Within r2SCAN+SOC, B2 AlIr in Pm-3m is found to have a cell volume of 26.81 Å³, a number of formula units Z of 1 and a volume per atom of 13.40 Å³. intermetallic Au$_2$HfAl in Fm-3m was studied in HSE06, where its cell volume (Z = 4) equals 285.1 Å³ and its volume per atom equals 17.82 Å³. Within r2SCAN+rVV10, HfTiSe$_3$ (hafnium titanium selenide) in C2/m is found to have a cell volume of 444.0 Å³ and a number of formula units Z of 4. chalcopyrite AgTlSe$_2$ in I-42d was studied in r2SCAN+SOC, where its cell volume (16 atoms) equals 465.6 Å³ and its volume per atom equals 29.10 Å³.